Simulation summary

When TaCr3Ga2C2 in #156 is calculated with r²SCAN, the cell volume per atom is 12.6 Å^3/atom.

We ran r2SCAN+rVV10 on Pb2SnGeS5 in #36 and found that its 6s-projected local density of states at the Fermi level per eV per lead atom is 0.005, its 6p-projected local density of states at the Fermi level per eV per lead atom is 0.009, its 5s-projected local density of states at the Fermi level per eV per tin atom is 0.068, its 5p-projected local density of states at the Fermi level per eV per tin atom is 0.025, its 4s-projected local density of states at the Fermi level per eV per germanium atom is 0.008 and its 4p-projected local density of states at the Fermi level per eV per germanium atom is 0.011.

We ran r2SCAN+U on CrReO4 in #12 and found that its shear elastic modulus is 120 GPa, its E is 309 GPa, its negative ratio of transverse to axial strain is 0.29, its calculated density is 8.13 g/cm³, its bulk modulus −V(∂P/∂V) is 244 GPa and its universal anisotropy index A^U is 2.0.

When K2NiVS4 in #70 is calculated with HSE, the calculated band gap is 1.95 eV.

When a neutral V_Ga center in ZnGa2O4 in #74 (Wyckoff position 4a at (0, 0, 0), Ga-rich limit) is calculated with r²SCAN, the unrelaxed formation energy E_f is 10.64 eV.

When a Bi_Ge center in a-O-Ge (33.3 at.% Ge, balance O) (site-to-site average) is calculated with HSE (remark: this method missed its lab check; a learned potential made the glass), the vertical (Franck–Condon) +1 → 0 transition level above the VBM is 3.31 eV, the vertical defect level below Ec, charge state +1 to 0 is 1.93 eV, the vertical (Franck–Condon) 0 → +1 transition level above the VBM is 0.45 eV, the vertical defect level below Ec, charge state 0 to +1 is 4.77 eV, the vertical (Franck–Condon) 0 → -1 transition level above the VBM is 3.77 eV and the vertical defect level below Ec, charge state 0 to -1 is 1.45 eV.

We ran r2SCAN+rVV10 on C4H4O4Pb in #14 and found that its lead 6s occupation number per atom is 1.9, its lead 6s band centre (filled states only, valence band top at zero) is -5.16 eV, its lead 6p occupation number per atom is 0.9, its lead 6p band centre (filled states only, valence band top at zero) is -3.75 eV, its hydrogen 1s occupation number per atom is 0.7 and its hydrogen 1s band centre (filled states only, valence band top at zero) is -4.95 eV.

We ran HSE on FeBi2F8 in #12 ((001) in-plane biaxial strain of +0.5%) and found that its first-shell Bi bond distance (max.) is 2.831 Å and its strain along the (001) plane normal is -0.518 %.

When cubic double perovskite Ba2ZnUO6 is calculated with r2SCAN shifted to the HSE06 gap, the n∞ is 2.05, the optical permittivity ε_opt is 4.21, the n at 589 nm is 2.10, the νd is 32, the lowest photon energy with direct absorption coefficient α_dir ≥ 1 μm⁻¹ is 4.53 eV and the calculated absorption onset relative to the band gap is 0.91 eV.

When Zr2ON2 in #1 is calculated with r²SCAN, the energy above the ground-state hull is 0.0 meV per atom, the cohesive energy is 7.16 eV per atom and the calculated density is 5.76 g/cm³.

We ran r2SCAN+U on BaSrCuO3 in #12 and found that its barium electric field gradient (Vzz) is -9.63 ×10²¹ V/m², its quadrupole asymmetry parameter for barium is 0.00, its unsigned quadrupole coupling constant (QCC) of Ba is 55.0 MHz, its highest ν_NQR(Ba) is 27.5 MHz, its strontium electric field gradient (Vzz) is -1.10 ×10²¹ V/m² and its quadrupole asymmetry parameter for strontium is 0.27.

When SrTiO3 in #74 is calculated with GGA-PBEsol, the average electronic part of the relative permittivity is 6.319 and the mean long-wavelength refractive index is 2.514. Measurements on SrTiO3 (Pm-3m) find a refractive index of 2.409 (single crystal, at 589 nm). Measurements on SrTiO3 (perovskite, Pm-3m) find an electronic permittivity of 5.2.

We ran r²SCAN on Mn5Co4Ru in #123 and found that its shear elastic modulus is 112 GPa, its E is 284 GPa, its negative ratio of transverse to axial strain is 0.26, its calculated density is 8.54 g/cm³, its bulk modulus −V(∂P/∂V) is 200 GPa and its universal anisotropy index A^U is 0.39.

When Hf2Al in #194 is calculated with HSE, the calculated band gap is 0.00 eV.

When Y2PdN in #63 is calculated with LDA, the incompressibility is 116 GPa.

We ran r2SCAN+rVV10 on C20H20CoN2O8 in #2 and found that its carbon 2p occupation number per atom is 2.6, its carbon 2p band centre (filled states only, valence band top at zero) is -6.04 eV, its oxygen 2p occupation number per atom is 4.7 and its oxygen 2p band centre (filled states only, valence band top at zero) is -4.83 eV.

We ran r2SCAN+rVV10 on AgMg2AlTe4(101) surface in #121 (a half-occupied layer of Ag termination above Te) and found that its E_surf is 0.51 J/m².

When Mn2FeB2 in #65 is calculated with r²SCAN, the boron electric field gradient (Vzz) is 0.06 ×10²¹ V/m², the quadrupole asymmetry parameter for boron is 0.02, the unsigned quadrupole coupling constant (QCC) of B is 0.057 MHz and the highest ν_NQR(B) is 0.029 MHz.

We ran an estimate of Ce³⁺'s light (r2SCAN+U ΔSCF and a learned potential's force constants, scaled to measurement) on Ba3SrSb2O9 in #2 and found that its predicted energy of the 5d–4f luminescence of Ce³⁺ is 2.82 eV.

When a-As0.37Se0.35Ge0.28 is calculated with r2SCAN+rVV10 (remark: a learned potential made the glass), the mass density (ρ) is 4.685 g/cm³, the E is 27.941 GPa, the CN_avg is 2.933, the bond length averaged over all bonds is 2.450 Å and the energy of formation is -0.042 eV per atom.

When VS3 in #11 is calculated with GW (G₀W₀@r2SCAN), the calculated Eg (direct) is 1.15 eV, the calculated fundamental gap including spin–orbit effects is 0.84 eV, the QP renormalization factor Z_VBM is 0.69 and the Z factor at the conduction band edge is 0.70.

We ran r2SCAN with HSE06 band edges on Ga2AsSb(001) covered by nickel monosilicide (remark: this method failed a lab check: a barrier's change between two contacts on one III–V crystal; this method failed a lab check: a barrier's change between two nitrides or other such compounds on Si or Ge) and found that its n-type Schottky barrier is 0.132 eV and its p-type Schottky barrier is 0.280 eV.

When AcP5 in P21/m is calculated with r²SCAN, the actinium 6d occupation number per atom is 1.9, the actinium 6d band centre (filled states only, valence band top at zero) is -3.72 eV, the actinium 5f occupation number per atom is 0.4, the actinium 5f band centre (filled states only, valence band top at zero) is -3.24 eV, the phosphorus 3p occupation number per atom is 3.5 and the phosphorus 3p band centre (filled states only, valence band top at zero) is -4.12 eV.

When Mn3SiO4F2 in #62 is calculated with r2SCAN+U and HSE06, the band center of the strongest IR absorption is 946 cm⁻¹, the infrared intensity IIR of the strongest IR-active phonon is 720 km/mol, the combined IR intensity of all vibrational modes is 4985 km/mol and the highest longitudinal-optic (LO) polar mode frequency is 1012 cm⁻¹.